When TiSn₃S₄Se₄ [C2/m, no. 12] is calculated with DFT (PBEsol), the unit cell volume (Z = 2) is 569.2 Å³.

When Cd₂Cl₃Br [Pmm2, no. 25] is calculated with rVV10, the unit cell volume (6 atoms) is 161.4 Å³.

When HgMoO₄ [C2/c, no. 15] is calculated with r2SCAN+rVV10, the unit cell volume (24 atoms) is 321.8 Å³.

When GeSb₂Te₄ [R3̄m, no. 166] is calculated with DFT (PBE), the unit cell volume (hexagonal axes, Z = 3) is 646.2 Å³.

We ran r2SCAN+D3(BJ) on TcF₆ [R3̄, no. 148] (remark: doubtful) and found that its unit cell volume (hexagonal axes, Z = 3) is 282.4 Å³.

We ran optB86b-vdW on Ag₃BiO₃ [R3c, no. 161] and found that its unit cell volume (hexagonal axes) is 701.8 Å³ and its number of formula units Z is 6.

When YAlO3 [Pnma] is calculated with DFT (PBEsol), the unit cell volume is 202.6 Å³ and the number of atoms in the cell is 20.

We ran PET-OMat-S (machine-learned potential) on AgCu [P4/mmm, no. 123] and found that its unit cell volume (Z = 1) is 29.62 Å³.